formula  space group  case  theory  remark  result  measured
MgMoN$_2$  P6$_3$/mmc  -  r²SCAN  -  lowest zone-center optical phonon frequency (negative if imaginary) 124.6 cm-1; κ$_l$,avg (300 K) 54.11 W/(m K); basal-plane (⊥ c) lattice thermal conductivity at T = 300 K 65.88 W/(m K); lattice thermal conductivity κ$_L$ along c at 300 K 30.56 W/(m K); average lattice thermal conductivity of the isotopically pure crystal at 300 K 66.11 W/(m K)  -
cobalt monosilicide (CoSi)  C2/m  -  LDA  -  formation energy -0.65 eV per atom  CoSi (P213): formation enthalpy = -100.4 kJ/mol, or -0.5203 eV/atom (298 K)
monoclinic WO3  P21/c  Co substituting for W (site 1 of 2), 1 in 8  r²SCAN  doubtful: it includes the strain energy of another functional's geometry  energy of substitution 9.16 eV  -
Sr6ScGa(BO3)6  R-3  -  r²SCAN shifted to the HSE06 gap  -  static index of refraction (electronic only) 1.72; high-frequency dielectric constant ε$_∞$ 2.95; optical constant n at 589 nm 1.73; long-wavelength refractive-index anisotropy 0.010; Δn(589 nm) 0.010; reciprocal dispersive power 67  -
Al$_3$Te$_4$  R$\bar{3}$m  -  r²SCAN+rVV10  -  Al–Te nearest-neighbor distance 2.68 angstrom  -
YPd$_3$/CdSe (000$\bar{1}$)  -  -  r²SCAN  -  interfacial energy γ 0.40 J/m2  -
Ta$_3$RhCo$_8$  P2/m  titanium at the tantalum position (next to 10 Co and 2 Rh), 1 out of 6  r²SCAN+SOC  doubtful: it includes the strain energy of another functional's geometry  energy of substitution -0.16 eV  -
Ta$_2$WGe$_2$  P4/mbm  +3% biaxial strain in (001), no Poisson relaxation  PET-OMAD-S (machine-learned potential)  -  strain-induced change in total energy 39.45 meV/atom; average in-plane stress (tensile positive) 12.32 GPa  -
C$_{12}$H$_{12}$O$_4$  P$\bar{1}$  -  r²SCAN+rVV10  -  convex hull distance ΔE$_{hull}$ 235 meV/atom; cohesion energy 4.98 eV per atom; density ρ 1.48 g cm⁻³  -
Zn$_2$Si$_2$AsP$_3$  C2  -  r²SCAN  signs depend on the cell's orientation  e14 coefficient 0.09 C m⁻²; e16 coefficient -0.07 C m⁻²; e21 coefficient -0.04 C m⁻²; e22 coefficient -0.02 C m⁻²; e23 coefficient -0.01 C m⁻²; e25 coefficient 0.03 C m⁻²  -
Ta4GaC2As  P-6m2  -  MACE-MPA-0 (machine-learned potential)  -  volume 14.3 Å3/atom  -
CaYO(BO3)  Pnma  -  r²SCAN  -  electron DOS effective mass 0.63 m0; CB effective density of states at 300 K 1.2e+19 cm⁻³; splitting between the lowest and second-lowest conduction bands 0.26 eV; hole mass 2.7 m0; valence-band density-of-states effective mass 3.1 m0; valence band effective density of states N$_v$ at 300 K 1.4e+20 cm⁻³  -
Cd3Be2SSe4  R3m  -  HSE06  -  formation energy -0.73 eV per atom  -
GeSi$_3$O$_8$(02$\bar{2}$1) surface  P3$_2$21  -  r²SCAN  -  specific surface energy 1.60 J/m2  -
MgCd$_3$Zn$_2$Te$_6$  Cm  -  r²SCAN  -  formation energy -0.63 eV per atom  -
LuPtSn  P$\bar{6}$2m  -  r²SCAN  -  volume 20.8 Å3/atom  -
Sr$_2$ZnTeO$_6$(0 0 1) surface  C2/m  a half layer of Zn termination above O, from the bulk band edges  r²SCAN  -  surface IP 5.34 eV  -
CePt$_2$Zn$_3$  P6/mmm  -3% biaxial strain in (0001), no Poisson relaxation  PBEsol  doubtful  electronic density of states near the Fermi level (within about 0.2 eV) 1.204 states/eV per atom; maximum atom-resolved spin moment 0.001 μB  -
Mg2SnSe4  Pnma  (010) surface, ending in half a plane of MgSe2 over MgSnSe2  r²SCAN+rVV10  -  out-of-plane displacement of outer magnesium atoms (positive away from the slab centre) -0.34 angstrom  -
Rh5Zn2SiB2  P4/mbm  -  r²SCAN  -  main component V$_{zz}$ of the EFG tensor at B -0.24 ×10²¹ V/m²; EFG asymmetry (B) 0.94; magnitude of C$_Q$(B) 0.237 MHz; max. NQR freq. (B) 0.135 MHz  -
AgScSnSeS2  Cmcm  -  r²SCAN  -  average atomic basin volume of silver from Bader analysis 21.5 Å^3; average atomic basin volume of scandium from Bader analysis 10.3 Å^3; average atomic basin volume of tin from Bader analysis 23.0 Å^3; average atomic basin volume of selenium from Bader analysis 27.8 Å^3; average atomic basin volume of sulfur from Bader analysis 28.5 Å^3  -
Ba3Pd2Bi7  Cmmm  -  r²SCAN+rVV10  -  single-crystal elastic constant C44 13.3 GPa; single-crystal elastic constant C55 18.4 GPa; single-crystal elastic constant C66 11.3 GPa  -
Y$_8$Ru$_3$Au$_2$  Cmmm  -  r²SCAN  -  Fermi-level density of states 0.68 per eV per atom  -
Ba$_2$IrS  P2$_1$/m  -  r²SCAN+rVV10  -  real permittivity ε′ at 633 nm 8.7; ε″(633 nm) 7.7  -